Calculated properties

Crystal  Symmetry  Theory  Result
Cs₂CaMgAs₂ (cesium calcium magnesium arsenide)  P4̄m2  r²SCAN+rVV10  As-site Vzz -11.5 ×10²¹ V/m²; quadrupole asymmetry parameter for arsenic 0.68; abs(CQ) for As 86.8 MHz; highest-frequency As NQR line 46.6 MHz
Cs₂Hf(BO₃)₂  R3̄m  r²SCAN+rVV10  Cs-site Vzz 5.78 ×10²¹ V/m²; quadrupole asymmetry parameter for cesium 0.00; abs(CQ) for Cs 0.479 MHz; highest-frequency Cs NQR line 0.103 MHz; Hf-site Vzz 11.9 ×10²¹ V/m²; quadrupole asymmetry parameter for hafnium 0.00
PdPt₅Sb₂ (palladium platinum antimonide)  Pbam  r²SCAN  Pd-site Vzz -10.4 ×10²¹ V/m²; quadrupole asymmetry parameter for palladium 0.27; abs(CQ) for Pd 166 MHz; highest-frequency Pd NQR line 49.1 MHz; Sb-site Vzz -7.85 ×10²¹ V/m²; quadrupole asymmetry parameter for antimony 0.58
Cs6I2Br3  C2/m  r²SCAN+rVV10  I-site Vzz 1.09 ×10²¹ V/m²; quadrupole asymmetry parameter for iodine 0.03; abs(CQ) for I 18.1 MHz; highest-frequency I NQR line 5.43 MHz
TlCeNbO₅ (thallium cerium niobium oxide)  C2/c  r²SCAN  Tl-site Vzz -10.9 ×10²¹ V/m²; quadrupole asymmetry parameter for thallium 0.92; Ce-site Vzz 14.6 ×10²¹ V/m²; quadrupole asymmetry parameter for cerium 0.89; Nb-site Vzz -1.08 ×10²¹ V/m²; quadrupole asymmetry parameter for niobium 0.10
MgZr4  I4/m  r²SCAN  Mg-site Vzz 0.29 ×10²¹ V/m²; quadrupole asymmetry parameter for magnesium 0.00; abs(CQ) for Mg 1.40 MHz; highest-frequency Mg NQR line 0.419 MHz; Zr-site Vzz -2.34 ×10²¹ V/m²; quadrupole asymmetry parameter for zirconium 0.32
AgCuOTe  P4/nmm  r²SCAN  O-site Vzz -8.75 ×10²¹ V/m²; quadrupole asymmetry parameter for oxygen 0.00; abs(CQ) for O 5.42 MHz; highest-frequency O NQR line 1.63 MHz; Te-site Vzz -30.8 ×10²¹ V/m²; quadrupole asymmetry parameter for tellurium 0.02
SrCaZn₂Si₂ (strontium calcium zinc silicide)  P3̄m1  r²SCAN  Si-site Vzz -0.26 ×10²¹ V/m²; quadrupole asymmetry parameter for silicon 0.00
Nb-Zn-Al compound Nb₂Zn₃Al₃  Pmmm  r²SCAN  Nb-site Vzz 0.24 ×10²¹ V/m²; quadrupole asymmetry parameter for niobium 0.98; abs(CQ) for Nb 1.86 MHz; highest-frequency Nb NQR line 0.284 MHz
Ni-Pt compound NiPt₂  P2₁/c  r²SCAN  Ni-site Vzz 2.24 ×10²¹ V/m²; quadrupole asymmetry parameter for nickel 0.68; abs(CQ) for Ni 8.76 MHz; highest-frequency Ni NQR line 4.70 MHz
NaPuBe₂H₈ (sodium plutonium beryllium hydride)  P3̄  r²SCAN  Na-site Vzz -1.58 ×10²¹ V/m²; quadrupole asymmetry parameter for sodium 0.00; abs(CQ) for Na 3.96 MHz; highest-frequency Na NQR line 1.98 MHz; Be-site Vzz 0.33 ×10²¹ V/m²; quadrupole asymmetry parameter for beryllium 0.00
Li₄BiSc₃S₈ (lithium bismuth scandium sulfide)  R3̄m  r²SCAN  Bi-site Vzz -2.52 ×10²¹ V/m²; quadrupole asymmetry parameter for bismuth 0.00; abs(CQ) for Bi 25.7 MHz; highest-frequency Bi NQR line 4.28 MHz; Sc-site Vzz -0.60 ×10²¹ V/m²; quadrupole asymmetry parameter for scandium 0.66
Mn₂FeC (manganese iron carbide)  P2₁/c  r²SCAN  Fe-site Vzz -5.47 ×10²¹ V/m²; quadrupole asymmetry parameter for iron 0.31; C-site Vzz -1.13 ×10²¹ V/m²; quadrupole asymmetry parameter for carbon 0.96
LaEuTe₂ (lanthanum europium telluride)  R3̄m  r²SCAN+rVV10  La-site Vzz -0.31 ×10²¹ V/m²; quadrupole asymmetry parameter for lanthanum 0.00; abs(CQ) for La 1.55 MHz; highest-frequency La NQR line 0.332 MHz; Eu-site Vzz 0.07 ×10²¹ V/m²; quadrupole asymmetry parameter for europium 0.00
RbMgScF₆ (rubidium magnesium scandium fluoride)  Imma  r²SCAN  Rb-site Vzz -2.23 ×10²¹ V/m²; quadrupole asymmetry parameter for rubidium 0.50; abs(CQ) for Rb 7.19 MHz; highest-frequency Rb NQR line 3.74 MHz; Mg-site Vzz -1.57 ×10²¹ V/m²; quadrupole asymmetry parameter for magnesium 0.07
GaTeBr  Cmc2₁  r²SCAN+rVV10  Br-site Vzz 38.5 ×10²¹ V/m²; quadrupole asymmetry parameter for bromine 0.04; abs(CQ) for Br 288 MHz; highest-frequency Br NQR line 144 MHz
Hf₃Ti₃CoAs₂ (hafnium titanium cobalt arsenide)  P6̄2m  r²SCAN  As-site Vzz -3.50 ×10²¹ V/m²; quadrupole asymmetry parameter for arsenic 0.00; abs(CQ) for As 26.3 MHz; highest-frequency As NQR line 13.1 MHz
SrFeOSe  Cmc2₁  r²SCAN  O-site Vzz 3.38 ×10²¹ V/m²; quadrupole asymmetry parameter for oxygen 0.37; abs(CQ) for O 2.09 MHz; highest-frequency O NQR line 0.612 MHz; Se-site Vzz -6.39 ×10²¹ V/m²; quadrupole asymmetry parameter for selenium 0.88
KCaYBr₆ (potassium calcium yttrium bromide)  P3̄1c  r²SCAN+rVV10  K-site Vzz 0.053 ×10²¹ V/m²; quadrupole asymmetry parameter for potassium 0.00; abs(CQ) for K 0.077 MHz; highest-frequency K NQR line 0.039 MHz; Ca-site Vzz 0.20 ×10²¹ V/m²; quadrupole asymmetry parameter for calcium 0.00
TlSn2Br5  I4/mcm  r²SCAN+rVV10  Tl-site Vzz 1.49 ×10²¹ V/m²; quadrupole asymmetry parameter for thallium 0.00; Sn-site Vzz 11.5 ×10²¹ V/m²; quadrupole asymmetry parameter for tin 0.69
Ca-La-Au compound CaLaAu₂  Amm2  r²SCAN  Ca-site Vzz -0.69 ×10²¹ V/m²; quadrupole asymmetry parameter for calcium 0.42; abs(CQ) for Ca 0.684 MHz; highest-frequency Ca NQR line 0.144 MHz; La-site Vzz 1.72 ×10²¹ V/m²
C₄H₇N₃O₄S  P2₁/c  r²SCAN+rVV10  S-site Vzz 5.33 ×10²¹ V/m²; quadrupole asymmetry parameter for sulfur 0.36; abs(CQ) for S 8.94 MHz; highest-frequency S NQR line 4.56 MHz
Mn-Ni-Sn compound MnNi₁₂Sn₃  P4/mmm  r²SCAN  Mn-site Vzz 0.47 ×10²¹ V/m²; quadrupole asymmetry parameter for manganese 0.00; abs(CQ) for Mn 3.73 MHz; highest-frequency Mn NQR line 1.12 MHz
Ag-In-Bi compound Ag₂InBi₂  P2₁/m  r²SCAN+rVV10  In-site Vzz 13.3 ×10²¹ V/m²; quadrupole asymmetry parameter for indium 0.00; abs(CQ) for In 248 MHz; highest-frequency In NQR line 41.4 MHz
YVSeS₃  P1̄  r²SCAN+rVV10  Y-site Vzz 2.64 ×10²¹ V/m²; quadrupole asymmetry parameter for yttrium 0.79; V-site Vzz -2.30 ×10²¹ V/m²; quadrupole asymmetry parameter for vanadium 0.66; abs(CQ) for V 2.89 MHz; highest-frequency V NQR line 0.590 MHz
Gd₂YMg₃AgAu₂  Amm2  r²SCAN  Ag-site Vzz 2.57 ×10²¹ V/m²; quadrupole asymmetry parameter for silver 0.95
CdZnS₂ (cadmium zinc sulfide)  I4̄2d  r²SCAN  S-site Vzz -0.84 ×10²¹ V/m²; quadrupole asymmetry parameter for sulfur 0.32; abs(CQ) for S 1.42 MHz; highest-frequency S NQR line 0.720 MHz
Pr₃Si₂O₈Cl  C2/c  r²SCAN  Si-site Vzz -1.64 ×10²¹ V/m²; quadrupole asymmetry parameter for silicon 0.42; Cl-site Vzz -3.62 ×10²¹ V/m²; quadrupole asymmetry parameter for chlorine 0.26; abs(CQ) for Cl 7.14 MHz; highest-frequency Cl NQR line 3.61 MHz
CaPdPtGa2  P4/nmm  r²SCAN  Ca-site Vzz 1.63 ×10²¹ V/m²; quadrupole asymmetry parameter for calcium 0.00; abs(CQ) for Ca 1.61 MHz; highest-frequency Ca NQR line 0.346 MHz; Pd-site Vzz 5.05 ×10²¹ V/m²; quadrupole asymmetry parameter for palladium 0.00
CePO4  P6222  r²SCAN+U  P-site Vzz -0.72 ×10²¹ V/m²; quadrupole asymmetry parameter for phosphorus 0.15; O-site Vzz 7.64 ×10²¹ V/m²; quadrupole asymmetry parameter for oxygen 0.21; abs(CQ) for O 4.73 MHz; highest-frequency O NQR line 1.41 MHz
LaCo₂GaN (lanthanum cobalt gallium nitride)  Cmcm  r²SCAN  La-site Vzz -7.93 ×10²¹ V/m²; quadrupole asymmetry parameter for lanthanum 0.18; abs(CQ) for La 39.5 MHz; highest-frequency La NQR line 8.43 MHz; Co-site Vzz 3.61 ×10²¹ V/m²; quadrupole asymmetry parameter for cobalt 0.21
CaRhAsO₆  P3̄1c  r²SCAN  Ca-site Vzz -1.98 ×10²¹ V/m²; quadrupole asymmetry parameter for calcium 0.00; abs(CQ) for Ca 1.95 MHz; highest-frequency Ca NQR line 0.419 MHz; Rh-site Vzz -6.88 ×10²¹ V/m²; quadrupole asymmetry parameter for rhodium 0.00